Computed values

With r2SCAN+U, we obtain for Sr2YWO6 in P21/c, monoclinic an effective density of valence states at 300 K of 1.7e+20 per cm³, a distance to the next valence band of its spin of 0.00 eV and a distance to the valence top of the other spin of 2.54 eV.
With r2SCAN+U, we obtain for KVO2Cl in P21/m, monoclinic an effective density of valence states at 300 K of 8.4e+20 per cm³, a distance to the next valence band of its spin of 0.00 eV and a distance to the valence top of the other spin of 1.96 eV.
Calculations on C8H18Cu3N12O6S2 in P-1, triclinic with r2SCAN+rVV10 yield an effective density of valence states at 300 K of 1.9e+20 per cm³, a distance to the next valence band of its spin of 0.02 eV and a distance to the valence top of the other spin of 0.17 eV.
With r2SCAN+rVV10, we obtain for CsNpSeS in P-3m1 an effective density of valence states at 300 K of 3.3e+19 per cm³, a distance to the next valence band of its spin of 0.00 eV and a distance to the valence top of the other spin of 2.07 eV.
With DFT (r2SCAN), we obtain for KCuUS4 in P-1, triclinic an effective density of valence states at 300 K of 5.3e+20 per cm³, a distance to the next valence band of its spin of 0.00 eV and a distance to the valence top of the other spin of 0.01 eV.
Calculations on Mo3SCl7 in P3m1, trigonal with r2SCAN+U+rVV10 yield an effective density of valence states at 300 K of 3.3e+19 per cm³, a distance to the next valence band of its spin of 0.25 eV and a distance to the valence top of the other spin of 0.39 eV.
With r2SCAN+U, we obtain for Cu3Co3Te2O12 in I213, cubic an effective density of valence states at 300 K of 5.2e+20 per cm³, a distance to the next valence band of its spin of 0.00 eV and a distance to the valence top of the other spin of 0.21 eV.
With r2SCAN+U, we obtain for CoTcF6 in R-3, rhombohedral an effective density of valence states at 300 K of 1e+21 per cm³, a distance to the next valence band of its spin of 0.00 eV and a distance to the valence top of the other spin of 1.41 eV.